{"formula": "amorphous 84TiO₂–8PbO–8WO₃ (mol%)", "xc": "r²SCAN+rVV10", "remark": "a learned potential made the glass", "density ρ [g/cc]": 4.77}